## Ba₂AuZn [Amm2]
r2SCAN meta-GGA results
ΔEf: -0.48 eV per atom